Simulation summary

With DFT (PBEsol), we obtain for Mn₂AlB₂ MAB phase (-2.4% biaxial strain in the (100) plane) a longest center-to-vertex distance in the Al coordination polyhedron of 2.210 Å and an εzz (z normal to the (100) plane) of 1.528 %. With G0W0 from r²SCAN, we obtain for MgBe₂Te₃ (space group #9) (start: r²SCAN) a minimum direct G0W0 band gap (r2SCAN starting point) of 3.70 eV and a smallest vertical gap minus band gap by single-shot GW on r2SCAN orbitals of 0.33 eV. Calculations on chalcopyrite AgGaS₂ (space group #122) with PBE0 yield a computed electronic band gap of 2.90 eV. When it is measured, the band gap is 2.75 eV (chalcopyrite). With r²SCAN+rVV10, we obtain for Fm3̄m NbN(100) deposited on P4₂/mnm MgF₂(100) a minimum interfacial distance of 2.22 Å and an interfacial dipole of -0.714 eV. Calculations on Pd₃V₂S₈ (space group #164) (at 600 K) with r²SCAN+rVV10 yield a lattice heat conductivity of 1.3 W/m·K, a kL (no isotope scattering) of 1.3 W/m·K, a lattice thermal conductivity at a grain size of 100 nm of 0.98 W/m·K, a lattice component of thermal diffusivity of 0.70 mm²/s, an isochoric heat capacity per unit volume of 1.80 MJ/(m³ K) and a heat-capacity-weighted anharmonic linewidth (% of frequency) of 2.3. Calculations on KAg2SbS3 (space group P-1) with r2SCAN meta-GGA yield a computed electronic band gap of 2.01 eV. Calculations on C₃N (space group #65) with r²SCAN+rVV10 yield a CIELAB lightness of 46, a CIELAB red-green coordinate a* of 1, a CIELAB yellow-blue coordinate b* of 1 and a chroma in the CIE L*a*b* colour space of 1. Calculations on Zr2Nb2Ru (space group I4/mmm) with r2SCAN meta-GGA yield a Vzz at the Zr nucleus of -1.86 ×10²¹ V/m², an asymmetry parameter of the electric field gradient at Zr of 0.00, an absolute value of the nuclear quadrupole coupling constant of zirconium of 7.94 MHz, a highest ν_NQR(Zr) of 2.38 MHz, a Vzz at the Nb nucleus of 5.44 ×10²¹ V/m² and an asymmetry parameter of the electric field gradient at Nb of 0.00. Calculations on Na₅InO₄ (space group #61) with r2SCAN meta-GGA yield an energy above the convex hull of 0.0 meV per atom, a cohesive energy of the solid of 3.48 eV atom⁻¹ and a crystallographic density Dx of 3.24 g/cm³. Calculations on SrAu₂In (space group #166) with SevenNet-0 (machine-learned potential) yield a G_VRH of 14.55 GPa, a VRH Young's modulus of 39.74 GPa, an elastic stiffness c11 of 85.93 GPa, an elastic stiffness c12 of 51.99 GPa, an elastic stiffness c13 of 38.25 GPa and an elastic stiffness c33 of 48.33 GPa. Calculations on BiO2 (space group C2/c) (+3% biaxial strain in the (100) plane) with r2SCAN meta-GGA yield an average in-plane stress (σxx + σyy)/2 (tensile > 0) of 4.940 GPa. Calculations on TaVAl2 (space group I4/mmm) with r2SCAN meta-GGA yield a N(EF) with SOC of 0.45 per eV per atom and an E_coh with spin-orbit coupling of 5.10 eV atom⁻¹.